LaRh2Sn2 (space group P4/nmm) by r2SCAN => plasma frequency along the a axis 4.5 eV, Drude plasma energy ħω_p in the c direction 2.5 eV
CaNbWO6 (space group Pc) by r2SCAN+U => theoretical lowest direct bandgap 1.44 eV, theoretical band gap with SOC 1.05 eV